First-principles data

crystal	space group	system	method	remark	result
SrAu3In4	P4/mmm	-	DFT-r2SCAN	-	Fermi-level DOS projected onto Sr 4d orbitals (per eV per Sr atom) 0.38; Fermi-level DOS projected onto Au 5d orbitals (per eV per Au atom) 0.080; Fermi-level DOS projected onto In 5s orbitals (per eV per In atom) 0.079; Fermi-level DOS projected onto In 5p orbitals (per eV per In atom) 0.40
Li5Sc2Ti6C3	R-3m	-	DFT-r2SCAN	the magnetic order is undecided	magnetic moment 0.06 Bohr magnetons per atom
(010) Ti3VC3 surface	Cmcm	top layer V, then Ti2C3	DFT-r2SCAN	-	m_loc of the uppermost V sites 0.80 μB
TlMnSe2	R-3m	-	DFT-r2SCAN	-	manganese site moment 4.05 μB; selenium site moment -0.12 μB